We ran DFT-HSE06 on BaSiS3 (C2/m) and found that its mean distance from Si to its 4 nearest neighbours is 2.118 Å.
We ran DFT-r2SCAN on SrRhF6 (R-3) and found that its electron mass (in the ab plane) is 9.7 m_e and its electron mass (along c) is 7.8 m_e.
When CeGdNi2As2 (P-3m1) is calculated with DFT-r2SCAN, the site moments (Ce) is 0.87 μB, the site moments (Gd) is 7.10 μB, the site moments (Ni) is -0.12 μB and the site moments (As) is -0.03 μB.
When HfZr2NiPt2Al3 (Amm2) is calculated with DFT-r2SCAN, the calculated band gap is 0.0 eV.
We ran r2SCAN with HSE06 band edges on a Cl atom occupying an O lattice site in Ca2TiO4 (Pnma) (defect on 8d at 0.16, 0.54, 0.28, under the growth conditions where it forms most easily) and found that its formation energy with Fermi level in mid gap is 0.34 eV.
When LaAu6Zn6 (Immm) is calculated with DFT-r2SCAN, the states at the Fermi level is 0.27 per eV per atom.
We ran DFT-HSE06 on TaAgGe2 (P4/nmm) and found that its volume is 17 Å³ per atom.
When Ba2IrZn3Sn4 (P-4m2) is calculated with DFT-r2SCAN, the interband ε2 (3 eV) is 11 and the interband ε2 (5 eV) is 7.4.
We ran PET-OMAD-S (machine-learned potential) on Ag2CuSiTe4 (I-42m) (+2% uniaxial strain along [001]) and found that its lowest optical phonon at the zone centre (negative if imaginary) is 42.27 cm⁻¹.
We ran DFT-r2SCAN on BaAgP3O9 (P2_12_12_1) and found that its refractive indices for light polarised (along a) is 1.632, its refractive indices for light polarised (along b) is 1.633 and its refractive indices for light polarised (along c) is 1.639.
When ScMoB4 (P6/mmm) is calculated with DFT-r2SCAN, the states at the Fermi level per eV per atom of its element (Sc 3d) is 0.28, the states at the Fermi level per eV per atom of its element (Mo 4d) is 0.99 and the states at the Fermi level per eV per atom of its element (B 2p) is 0.13.
When Ba3Y (P-6m2) is calculated with DFT-PBEsol, the density of states within about 0.2 eV of the Fermi level is 1.598 states/eV per atom, the Drude plasma energy (mean over directions) is 2.223 eV, the Drude plasma energy (in the basal plane) is 2.413 eV, the Drude plasma energy (along c) is 1.782 eV, the resistivity times mean free path, ρλ (mean over directions) is 28.86 10⁻¹⁶ Ω m² and the resistivity times mean free path, ρλ (in the basal plane) is 24.49 10⁻¹⁶ Ω m².